Calculated properties

When FeAlBP3O12 (P-3, trigonal) is calculated with r²SCAN+U (remark: the magnetic order is undecided), the total spin moment per formula unit is 0.00 μB.
We ran r²SCAN+rVV10 on Na4UO5 (I4/m) and found that its magnetic moment is 0.00 μB/formula unit.
When Zr3Te2S4 (P3m1) is calculated with HSE06, the net moment is 0.00 μB/formula unit.
We ran r²SCANh on Hg4SeS3 (Pmn2_1, orthorhombic) and found that its total spin moment per formula unit is 0.00 μB.
When Ti5Tc4Cu (P4/mmm, tetragonal) is calculated with r2SCAN, the net moment per formula unit is 0.00 μB.
When L12 Fe3Al (Pm-3m, cubic) is calculated with PBEsol+SOC, the net moment per formula unit is 6.90 μB.
We ran r²SCAN+U on ScWO4 (Cmmm, orthorhombic) and found that its total spin moment is 0.00 μB per formula unit.
When KCu2NbSe4 (Ama2, orthorhombic) is calculated with r2SCAN, the total spin moment is 0.00 μB per formula unit.
We ran r2SCAN on RbAsO2 (I-4) and found that its net magnetic moment is 0.00 μB per formula unit.
We ran r²SCAN+U on Sr3CaMnO6 (R-3c, rhombohedral) and found that its magnetic moment is 0.00 μB per formula unit.
When Mn2GeRuO6 (R3, rhombohedral) is calculated with r2SCAN, the net moment is 8.0 μB per formula unit.
We ran r2SCAN on Sc9Co4Ga3 (P4/mmm, tetragonal) and found that its total spin moment is 0.00 μB/formula unit.
We ran HSE06 on InAl7Ge8O28 (P1, triclinic) and found that its magnetic moment is 0.00 μB/formula unit.
When LuHfO3F (P-1, triclinic) is calculated with r2SCAN, the magnetic moment is 0.00 μB per formula unit.
When CoNiSi (F-43m, cubic) is calculated with rSCAN (remark: another spin order may be lower), the magnetic moment is 1.91 μB/formula unit.
We ran PBEsol on MnCo3PbSi3 (R3, rhombohedral) (remark: another spin order may be lower) and found that its total magnetic moment is 2.08 μB/formula unit.
When CsKCrO3 (Cmce) is calculated with r2SCAN, the magnetic moment per formula unit is 0.00 μB.
When Li2SnO2 (C2/c, monoclinic) is calculated with r²SCAN+rVV10, the net magnetic moment per formula unit is 0.00 μB.
We ran r2SCAN on Na3Mn2HfS6 (C2/m, monoclinic) and found that its total spin moment per formula unit is 0.00 μB.
When InNbO3 (I41md) is calculated with r2SCAN, the net moment is 0.00 μB/formula unit.
We ran r²SCAN+rVV10 on SrCaPu2Te4 (P2/m) and found that its total spin moment is 0.00 μB per formula unit.
When RbAu (Pm-3m, cubic) is calculated with r2SCAN, the net magnetic moment per formula unit is 0.00 μB.
When florenskyite (TiFeP) is calculated with r2SCAN, the magnetic moment is 0.00 μB per formula unit.
When Pd13Tl2 (Fmmm, orthorhombic) is calculated with r2SCAN (remark: the magnetic order is undecided), the total magnetic moment is 2.17 μB per formula unit.
When Li2BeSiS4 (I-4, tetragonal) is calculated with HSE06, the net magnetic moment is 0.00 μB per formula unit.
We ran MS-B86bl on CrCu3Te2Se2 (Cmm2, orthorhombic) (remark: another spin order may be lower) and found that its magnetic moment is 1.08 μB per formula unit.
We ran HSE06 on MnFe4Pt3 (Pm) and found that its magnetic moment is 0.00 μB/formula unit.
When Al2Si2O7 (C2/c, monoclinic) is calculated with HSE06, the net moment is 0.00 μB per formula unit.
We ran vdW-DF3-opt2 on 2H-SnS2 (P-3m1, trigonal) and found that its net moment per formula unit is 0.00 μB.
When FeCoPt6Ni6 (Cm, monoclinic) is calculated with PBEsol (remark: another spin order may be lower), the net moment is 10.27 μB/formula unit.
We ran HSEsol on Y4Ge2BrCl3 (Pmm2, orthorhombic) and found that its magnetic moment is 0.00 μB/formula unit.
When Nb2AuB (Cmcm, orthorhombic) is calculated with r2SCAN, the magnetic moment is 0.00 μB per formula unit.